Calculated properties

Compound & Space group & Case & Theory & Remark & Surface energy σ [J m-2] & experiment \\
\hline
lanthanum oxyiodide & P4/nmm, #129 & (001)-oriented surface & r2SCAN+rVV10 & - & 0.13 & - \\
Au3P2 & R-3m & (02-21) surface & r2SCAN & - & 0.88 & - \\
Ag1 Br2 Cu1 & R3m, #160 & (11-20)-oriented surface, thickness t = 6.3 Å & PBE & - & -0.01 & - \\
ZnO & F-43m & (110) surface, 9.8 Å film & SevenNet-0 (machine-learned potential) & - & 0.87 & - \\
scheelite-type yttrium orthovanadate & - & (001)-oriented surface, thickness t = 8.3 Å & PBEsol & - & 0.77 & - \\
Cu2 N2 Th1 & P-3m1, #164 & (11-21)-oriented surface & r2SCAN & perhaps lowered by a distortion & 0.59 & - \\
titanium monoselenide & Pnma, #62 & (100)-oriented surface, thickness t = 12.8 Å & PET-OMat-S (machine-learned potential) & - & 1.44 & - \\
Si5 Yb3 & P-62m, #189 & (21-31)-oriented surface & r2SCAN+rVV10 & - & 1.31 & - \\
delafossite silver aluminate & R-3m, #166 & (11-20)-oriented surface, thickness t = 7.2 Å & LDA & doubtful: it includes the strain energy of another functional's geometry & 1.62 & - \\
silica & Pna2$_{1}$, #33 & (010)-oriented surface, thickness t = 17.8 Å & MACE-MPA-0 (machine-learned potential) & - & 1.87 & SiO2 (phase not stated): mean surface energy = 0.2577 J/m² (powder, filler surface in air, sum of dispersion and polar components, gravimetric wetting measurement) \\
In1 Mg1 Sc1 & P3m1, #156 & (01-11)-oriented surface & r2SCAN & - & 1.07 & - \\
Se1 Te1 Zr1 & F-43m, #216 & (311)-oriented surface & r2SCAN+rVV10 & - & 0.71 & - \\
lautite (CuAsS) & Pnma & (100) surface, 11.3 Å film & PBEsol & - & 0.49 & - \\
Hf1 O4 Sn1 & Pnc2, #30 & (010)-oriented surface, thickness t = 7.3 Å & vdW-DF-C09 & doubtful: it includes the strain energy of another functional's geometry & 2.29 & - \\
La1 Mg1 Si1 & P6$_{3}$/mmc, #194 & (0001)-oriented surface & r2SCAN & - & 0.86 & - \\
Fe2 Ru1 & Fmmm, #69 & (100)-oriented surface, thickness t = 5.7 Å & PBEsol & doubtful: it includes the strain energy of another functional's geometry & 3.06 & - \\
Al2 N5 Sc2 Y1 & C2/m, #12 & (100)-oriented surface, thickness t = 18.4 Å & PBE & - & 2.61 & - \\
HfSiO4 & P21/c & (001) surface, 5.0 Å film & PBEsol & doubtful: it includes the strain energy of another functional's geometry & 1.14 & - \\
Mo1 Ru2 Sc1 & Fm-3m, #225 & (111)-oriented surface & r2SCAN+rVV10 & - & 2.53 & - \\
Cd2HgSTe2 & Imm2 & (010) surface, 4.5 Å film & PET-MAD-S 1.6 (machine-learned potential) & - & 0.23 & - \\
Cd1 La2 Se4 & P2/c, #13 & (010)-oriented surface & r2SCAN+rVV10 & - & 0.22 & - \\
Au1 Be1 & Pm-3m, #221 & (100)-oriented surface & PBE & perhaps lowered by a distortion & 1.02 & - \\
Co3 Ru1 & P6$_{3}$/mmc, #194 & (0001)-oriented surface, thickness t = 6.0 Å & r2SCAN & doubtful: it includes the strain energy of another functional's geometry & 2.24 & - \\
Au1 Nd2 Si3 & Imm2, #44 & (101)-oriented surface & r2SCAN & - & 1.13 & - \\
La3AgCd3Sn2 & P-62m & (11-21) surface & r2SCAN & - & 0.87 & - \\
C2 Co1 Y1 & Amm2, #38 & (010)-oriented surface, thickness t = 4.5 Å & PET-OMat-S (machine-learned potential) & - & 2.22 & - \\
Au2 Si4 Sr1 Th2 & P-6m2, #187 & (0001)-oriented surface & PBE & - & 0.98 & - \\
Ba1 Pb1 Y1 & Pnma, #62 & (101)-oriented surface & PBE & - & 0.43 & - \\
AlB2-type BaGa$_{2}$ & - & (10-12)-oriented surface & PBE & - & 0.69 & - \\
Al12 Mo1 & Im-3, #204 & (310)-oriented surface & r2SCAN & - & 1.26 & - \\
gamma titanium aluminide & - & (110)-oriented surface & PBE & - & 1.65 & - \\
Ag4 Ba7 Ge6 & Cmmm, #65 & (010)-oriented surface & PBE & - & 0.23 & - \\